DFT results

Formula	Symmetry	Functional	Remark	Result	observed
strontium scandium arsenide (Sr3ScAs3)	Pnma	r²SCAN+rVV10	-	E_above_hull 0.0 meV atom⁻¹; cohesive energy per atom 4.19 eV per atom; ρ_calc 4.29 g cm⁻³	-
europium erbium sulfide (EuEr2S4)	Pnma	DFT-r2SCAN	4f levels left out	E_above_hull 0.0 meV atom⁻¹; ρ_calc 6.20 g cm⁻³; total magnetization excluding the 4f moments of erbium 0.00 μB per formula unit	density 6.1 g/cm³ (CaFe2O4 type, directly measured density)
strontium iridium vanadium oxide (SrIrVO6)	C2	DFT-r2SCAN	-	E_above_hull 115 meV atom⁻¹; cohesive energy per atom 5.46 eV per atom; ρ_calc 5.93 g cm⁻³; ΔHf (incl. SOC) -2.068 eV per atom	-
K8HI4Cl3	R-3m	r²SCAN+rVV10	-	E_above_hull 31 meV atom⁻¹; cohesive energy per atom 2.93 eV per atom; ρ_calc 2.71 g cm⁻³; ΔHf (incl. SOC) -1.705 eV per atom	-
elpasolite Rb2NaAlF6	Fm-3m	DFT-r2SCAN	-	E_above_hull 0.0 meV atom⁻¹; cohesive energy per atom 4.60 eV per atom; ρ_calc 3.93 g cm⁻³	-
Na2Co(AsO4)(CO3)	P2_1/m	r²SCAN+U	-	E_above_hull 4 meV atom⁻¹; ρ_calc 3.40 g cm⁻³	-
CsAc(SeO3)2	C2/c	DFT-r2SCAN	-	E_above_hull 7 meV atom⁻¹; cohesive energy per atom 4.56 eV per atom; ρ_calc 5.18 g cm⁻³; ΔHf (incl. SOC) -1.923 eV per atom	-
Mg2ZnBN3	P63/mmc	DFT-r2SCAN	-	E_above_hull 12 meV atom⁻¹; cohesive energy per atom 4.50 eV per atom; ρ_calc 3.27 g cm⁻³	-
A-type europia	P-3m1	DFT-r2SCAN	-	E_above_hull 26 meV atom⁻¹; cohesive energy per atom 5.69 eV per atom; ρ_calc 8.15 g cm⁻³	Eu2O3 (Ia-3): density 7.42 g/cm³ (approximate); Eu2O3 (monoclinic, C2/m): cohesive energy 5.69 eV per atom (atomization enthalpy at 298 K, thermochemical cycle)
CuPt-ordered Ga0.5Al0.5As	R3m	DFT-r2SCAN	-	E_above_hull 3 meV atom⁻¹; cohesive energy per atom 3.58 eV per atom; ρ_calc 4.48 g cm⁻³	-
Cu3(PO4)2·H2O	C2/c	r²SCAN+U	-	E_above_hull 0.0 meV atom⁻¹; ρ_calc 4.07 g cm⁻³	-
C5H13N3O5	P2_1	r²SCAN+rVV10	-	E_above_hull 259 meV atom⁻¹; cohesive energy per atom 4.21 eV per atom; ρ_calc 1.53 g cm⁻³	-
SiO2	P-1	DFT-r2SCAN	-	E_above_hull 16 meV atom⁻¹; cohesive energy per atom 6.46 eV per atom; ρ_calc 1.76 g cm⁻³	SiO2 (amorphous, fused quartz glass): density 2.2 g/cm³ (293 K); SiO2 (phase not stated): cohesive energy 445.8 kcal/mol (atomization enthalpy of polymeric solid)
LaAsSe3	Pnma	DFT-r2SCAN	-	E_above_hull 78 meV atom⁻¹; cohesive energy per atom 4.06 eV per atom; ρ_calc 6.09 g cm⁻³	-
potassium copper rhodium bromide (KCuRhBr6)	C2	r²SCAN+rVV10	-	E_above_hull 62 meV atom⁻¹; cohesive energy per atom 2.97 eV per atom; ρ_calc 4.30 g cm⁻³	-